Computed values

Crystal	Theory	Remark	Valence band discontinuity ΔE_v (positive if higher in the bottom layer) [eV]
TiNBr on GeS	r2SCAN+rVV10 with HSE06 band edges	unreliable, as it has next to no gap; this method failed a lab check: barrier for holes	1.11
Ca(OH)2/PdS2 van der Waals heterostructure	r2SCAN+rVV10 with HSE06 band edges	this method failed a lab check: barrier for holes	-0.0129
Mo0.5W0.5Te2 on MoTeS	r2SCAN+rVV10 with HSE06 band edges	this method failed a lab check: barrier for holes	-1.166
ZrSe2/PtTeS van der Waals heterostructure	r2SCAN+rVV10 with HSE06 band edges	this method failed a lab check: barrier for holes	-0.442
MgPSe3 on PtO2	r2SCAN+rVV10 with HSE06 band edges	this method failed a lab check: barrier for holes	-1.55